Computed values

formula; symmetry; functional; unit cell volume [Å³]; number of atoms in the cell
B2 VRu; Pm-3m; PBE; 27.07; 2